Sc$_2$NiCuC in P4/mmm | r2SCAN | interband contribution to ε$_2$ at 0.5 eV: 25 | interband contribution to ε$_2$ at 0.75 eV: 24 | interband contribution to ε$_2$ at 1 eV: 21 | interband contribution to ε$_2$ at 1.25 eV: 15 | interband contribution to ε$_2$ at 1.5 eV: 13 | interband contribution to ε$_2$ at 2 eV: 15
TiRuSi in Ima2 | r2SCAN | interband contribution to ε$_2$ at 0.5 eV: 35 | interband contribution to ε$_2$ at 0.75 eV: 28 | interband contribution to ε$_2$ at 1 eV: 25 | interband contribution to ε$_2$ at 1.25 eV: 27 | interband contribution to ε$_2$ at 1.5 eV: 28 | interband contribution to ε$_2$ at 2 eV: 30
Y$_3$Pd$_2$CuAl$_3$ in P$\bar{6}$2m | r2SCAN | interband contribution to ε$_2$ at 0.5 eV: 57 | interband contribution to ε$_2$ at 0.75 eV: 39 | interband contribution to ε$_2$ at 1 eV: 35 | interband contribution to ε$_2$ at 1.25 eV: 26 | interband contribution to ε$_2$ at 1.5 eV: 23 | interband contribution to ε$_2$ at 2 eV: 17
CaNi2Zn4 in I4/mmm | r2SCAN | interband contribution to ε$_2$ at 3 eV: 14 | interband contribution to ε$_2$ at 5 eV: 6.5
CrSi in P4/nmm | r2SCAN | interband contribution to ε$_2$ at 0.5 eV: 52 | interband contribution to ε$_2$ at 0.75 eV: 45 | interband contribution to ε$_2$ at 1 eV: 39 | interband contribution to ε$_2$ at 1.25 eV: 26 | interband contribution to ε$_2$ at 1.5 eV: 32 | interband contribution to ε$_2$ at 2 eV: 16
YRhPdZn in F-43m | r2SCAN | interband contribution to ε$_2$ at 0.5 eV: 96 | interband contribution to ε$_2$ at 0.75 eV: 37 | interband contribution to ε$_2$ at 1 eV: 26 | interband contribution to ε$_2$ at 1.25 eV: 24 | interband contribution to ε$_2$ at 1.5 eV: 20 | interband contribution to ε$_2$ at 2 eV: 16
Ti$_2$V$_5$Mo$_4$ in C2/m | r2SCAN | interband contribution to ε$_2$ at 3 eV: 21 | interband contribution to ε$_2$ at 5 eV: 13
CaPd8Al4 in I4/mmm | r2SCAN | interband contribution to ε$_2$ at 3 eV: 11 | interband contribution to ε$_2$ at 5 eV: 4.7
Sn$_4$SbTe$_5$ in I4/m | r2SCAN+rVV10 | interband contribution to ε$_2$ at 0.5 eV: 33 | interband contribution to ε$_2$ at 0.75 eV: 65 | interband contribution to ε$_2$ at 1 eV: 48 | interband contribution to ε$_2$ at 1.25 eV: 56 | interband contribution to ε$_2$ at 1.5 eV: 81 | interband contribution to ε$_2$ at 2 eV: 30
BaZnSn in P63/mmc | r2SCAN | interband contribution to ε$_2$ at 0.5 eV: 7.7 | interband contribution to ε$_2$ at 0.75 eV: 6.8 | interband contribution to ε$_2$ at 1 eV: 8.7 | interband contribution to ε$_2$ at 1.25 eV: 24 | interband contribution to ε$_2$ at 1.5 eV: 25 | interband contribution to ε$_2$ at 2 eV: 12
Sc4Ni2Cu3 in P-3m1 | r2SCAN | interband contribution to ε$_2$ at 3 eV: 10 | interband contribution to ε$_2$ at 5 eV: 8.0
Rh$_2$CuAl in Fm$\bar{3}$m | r2SCAN | interband contribution to ε$_2$ at 0.5 eV: 36 | interband contribution to ε$_2$ at 0.75 eV: 27 | interband contribution to ε$_2$ at 1 eV: 30 | interband contribution to ε$_2$ at 1.25 eV: 20 | interband contribution to ε$_2$ at 1.5 eV: 16 | interband contribution to ε$_2$ at 2 eV: 18
Sr$_2$PdCuSb$_2$ in P$\bar{6}$m2 | r2SCAN+rVV10 | interband contribution to ε$_2$ at 0.5 eV: 10 | interband contribution to ε$_2$ at 0.75 eV: 6.7 | interband contribution to ε$_2$ at 1 eV: 9.9 | interband contribution to ε$_2$ at 1.25 eV: 3.3 | interband contribution to ε$_2$ at 1.5 eV: 7.5 | interband contribution to ε$_2$ at 2 eV: 12
Mg$_6$AgSn in P$\bar{6}$m2 | r2SCAN | interband contribution to ε$_2$ at 0.5 eV: 150 | interband contribution to ε$_2$ at 0.75 eV: 95 | interband contribution to ε$_2$ at 1 eV: 56 | interband contribution to ε$_2$ at 1.25 eV: 46 | interband contribution to ε$_2$ at 1.5 eV: 39 | interband contribution to ε$_2$ at 2 eV: 26
CuAuZn4 in C2/m | r2SCAN | interband contribution to ε$_2$ at 3 eV: 9.3 | interband contribution to ε$_2$ at 5 eV: 4.4
Ca$_3$Ni$_2$Ga$_4$ in C2/m | r2SCAN | interband contribution to ε$_2$ at 3 eV: 7.9 | interband contribution to ε$_2$ at 5 eV: 5.0
La3AuGa3Ge2 in P-62m | r2SCAN | interband contribution to ε$_2$ at 0.5 eV: 72 | interband contribution to ε$_2$ at 0.75 eV: 36 | interband contribution to ε$_2$ at 1 eV: 28 | interband contribution to ε$_2$ at 1.25 eV: 33 | interband contribution to ε$_2$ at 1.5 eV: 32 | interband contribution to ε$_2$ at 2 eV: 28
Y$_5$Sn$_{13}$ in Immm | r2SCAN | interband contribution to ε$_2$ at 0.5 eV: 108 | interband contribution to ε$_2$ at 0.75 eV: 72 | interband contribution to ε$_2$ at 1 eV: 50 | interband contribution to ε$_2$ at 1.25 eV: 39 | interband contribution to ε$_2$ at 1.5 eV: 34 | interband contribution to ε$_2$ at 2 eV: 23
Ni$_2$ZnGa$_4$ in R$\bar{3}$m | r2SCAN | interband contribution to ε$_2$ at 0.5 eV: 102 | interband contribution to ε$_2$ at 0.75 eV: 59 | interband contribution to ε$_2$ at 1 eV: 37 | interband contribution to ε$_2$ at 1.25 eV: 21 | interband contribution to ε$_2$ at 1.5 eV: 15 | interband contribution to ε$_2$ at 2 eV: 16
Sr$_4$Zn$_2$In in R$\bar{3}$m | r2SCAN | interband contribution to ε$_2$ at 0.5 eV: 57 | interband contribution to ε$_2$ at 0.75 eV: 54 | interband contribution to ε$_2$ at 1 eV: 39 | interband contribution to ε$_2$ at 1.25 eV: 26 | interband contribution to ε$_2$ at 1.5 eV: 15 | interband contribution to ε$_2$ at 2 eV: 9.3
CaPdAuSi$_2$ in I$\bar{4}$m2 | r2SCAN | interband contribution to ε$_2$ at 0.5 eV: 44 | interband contribution to ε$_2$ at 0.75 eV: 29 | interband contribution to ε$_2$ at 1 eV: 22 | interband contribution to ε$_2$ at 1.25 eV: 17 | interband contribution to ε$_2$ at 1.5 eV: 16 | interband contribution to ε$_2$ at 2 eV: 11
Mg$_5$NbIr$_6$ in Immm | r2SCAN | interband contribution to ε$_2$ at 3 eV: 16 | interband contribution to ε$_2$ at 5 eV: 8.6
Ti$_3$Pd$_2$Al$_3$ in Immm | r2SCAN | interband contribution to ε$_2$ at 3 eV: 14 | interband contribution to ε$_2$ at 5 eV: 9.7
Hf6ZnIn in P4/mmm | r2SCAN | interband contribution to ε$_2$ at 3 eV: 12 | interband contribution to ε$_2$ at 5 eV: 7.8